Computed values

- In2BiP [I-42d]: r2SCAN+rVV10, with independent particles film's extinction coefficient k at 193 nm 2.17, film's refractive index n at 193 nm 0.99
- CrFe11Si4 [R-3m]: r2SCAN, with independent particles film's extinction coefficient k at 193 nm 1.82, film's refractive index n at 193 nm 2.01
- AuSn3Se2 [I4/mmm]: r2SCAN+rVV10, with independent particles film's extinction coefficient k at 193 nm 1.68, film's refractive index n at 193 nm 0.92
- Co6Si2B [P-62m]: r2SCAN, with independent particles film's extinction coefficient k at 193 nm 2.02, film's refractive index n at 193 nm 2.29
- YPd2O4 [I41/a]: r2SCAN, with independent particles film's extinction coefficient k at 193 nm 0.99, film's refractive index n at 193 nm 1.87, thickness for an optical density of 3 at 193 nm 108 nm
- MnTi2O5 [P-1]: r2SCAN+U with the gap of HSE06, with independent particles film's extinction coefficient k at 193 nm 1.24, film's refractive index n at 193 nm 2.19
- Bi4GeS4 [P-3m1]: r2SCAN+D4, with independent particles film's extinction coefficient k at 193 nm 1.62, film's refractive index n at 193 nm 0.75